r²SCAN run on VAmS3 in Pnma, orthorhombic finished: calculated SOC-corrected band gap = 0.00 eV
r²SCAN run on SnSmLi in P6_3mc, hexagonal (remark: 4f levels left out) finished: calculated SOC-corrected band gap = 0.00 eV
HSE06+D3 run on Bi7AgO8Cl8 in P4mm, tetragonal finished: calculated SOC-corrected band gap = 1.87 eV, theoretical density = 7.66 g/cc, energy relative to competing phases = 92 meV/atom
r²SCAN run on AuAgSr4N2 in Amm2, orthorhombic finished: calculated SOC-corrected band gap = 0.00 eV